DFT results

Within r2SCAN+rVV10, Cd2SeS (space group I41/amd) is found to have a G-modulus of 38 GPa and a Young's modulus of elasticity of 98 GPa.
tetragonal LaYCo4P4 (space group P4/mmm) was studied in DFT (r2SCAN), where its G-modulus equals 84.4 GPa, its Young's modulus of elasticity equals 209 GPa, its Poisson coefficient equals 0.24, its theoretical density equals 6.58 g/cm3, its bulk modulus equals 129 GPa and its universal elastic anisotropy index equals 0.66.